YPt2Al (P63/mmc, hexagonal); DFT-r2SCAN; average Bader charge of Y: 1.82 e; average Bader charge of Pt: -1.86 e; average Bader charge of Al: 1.89 e
Y2NiSb4 (P-4m2, tetragonal), 121Sb Mössbauer spectroscopy; r2SCAN+rVV10; average isomer shift relative to InSb: -0.03 mm/s
skippenite (Bi2TeSe2) (R-3m, rhombohedral); rev-vdW-DF2; net magnetization: 0.0 μB/atom
tetragonal dizirconium silicide (101) on hexagonal zinc oxide (10-10); r2SCAN+rVV10; shortest interatomic distance across the interface: 2.04 Å; dipole-induced potential shift at the interface: -1.07 eV